DFT results

r²SCAN predicts that HfAl4C4 (P-3m1, no. 164) has a specific heat capacity at 300 K of 0.467 J/(g K) and an electronic part of the specific heat of 0.9 J/(mol K).